{"formula": "RbIn(SO4)2", "sg": "C2/m, no. 12", "xc": "r²SCAN", "formation energy relative to the convex hull [meV per atom]": 0.0, "cohesive energy E_c [eV per atom]": 4.41, "crystallographic density D_x [g/cm³]": 3.53}
{"formula": "SrNi2TeO6", "sg": "R3, no. 146", "xc": "r²SCAN+U", "formation energy relative to the convex hull [meV per atom]": 67, "crystallographic density D_x [g/cm³]": 5.94, "formation energy per atom including spin-orbit coupling [eV per atom]": -1.677}
{"formula": "RbAgTcF6", "sg": "P-31c, no. 163", "xc": "r²SCAN", "formation energy relative to the convex hull [meV per atom]": 42, "cohesive energy E_c [eV per atom]": 4.04, "crystallographic density D_x [g/cm³]": 4.77}
{"formula": "GaOF", "sg": "P2_1/c, no. 14", "xc": "r²SCAN", "formation energy relative to the convex hull [meV per atom]": 40, "cohesive energy E_c [eV per atom]": 4.60, "crystallographic density D_x [g/cm³]": 4.93}
{"formula": "C5H11F4N2P", "sg": "P-1, no. 2", "xc": "r²SCAN+rVV10", "formation energy relative to the convex hull [meV per atom]": 162, "cohesive energy E_c [eV per atom]": 4.21, "crystallographic density D_x [g/cm³]": 1.82}
{"formula": "Na3CrH7", "sg": "Cm, no. 8", "xc": "r²SCAN", "formation energy relative to the convex hull [meV per atom]": 34, "cohesive energy E_c [eV per atom]": 2.30, "crystallographic density D_x [g/cm³]": 1.90}
{"formula": "W2Fe3Ga2", "sg": "R3m", "xc": "r²SCAN", "formation energy relative to the convex hull [meV per atom]": 241, "cohesive energy E_c [eV per atom]": 4.93, "crystallographic density D_x [g/cm³]": 12.08, "formation energy per atom including spin-orbit coupling [eV per atom]": 0.164}
{"formula": "Y6CS2", "sg": "C2/m", "xc": "r²SCAN+rVV10", "formation energy relative to the convex hull [meV per atom]": 96, "cohesive energy E_c [eV per atom]": 5.58, "crystallographic density D_x [g/cm³]": 4.51}
{"formula": "RbDy(SO4)2", "sg": "Pnna", "xc": "r²SCAN", "remark": "4f levels left out", "formation energy relative to the convex hull [meV per atom]": 0.0, "crystallographic density D_x [g/cm³]": 4.43}
{"formula": "Rb4U3O8(AsO4)2", "sg": "P21/m", "xc": "r²SCAN", "formation energy relative to the convex hull [meV per atom]": 0.0, "cohesive energy E_c [eV per atom]": 5.41, "crystallographic density D_x [g/cm³]": 5.58, "formation energy per atom including spin-orbit coupling [eV per atom]": -2.603}
{"formula": "Rb3MgBr5", "sg": "I4/mcm, no. 140", "xc": "r²SCAN+rVV10", "formation energy relative to the convex hull [meV per atom]": 10, "cohesive energy E_c [eV per atom]": 3.21, "crystallographic density D_x [g/cm³]": 3.64}
{"formula": "C2H18N8O8P2", "sg": "P-1, no. 2", "xc": "r²SCAN+rVV10", "formation energy relative to the convex hull [meV per atom]": 96, "cohesive energy E_c [eV per atom]": 4.14, "crystallographic density D_x [g/cm³]": 1.78}